Computed values

Co2La5Te2 in Cmcm
functional: r²SCAN+rVV10
principal component of the electric field gradient at the tellurium site: 3.50 ×10²¹ V/m²
EFG asymmetry (Te): 0.64

RhBO3 in R-3c
functional: r²SCAN+rVV10
computed bandgap: 1.61 eV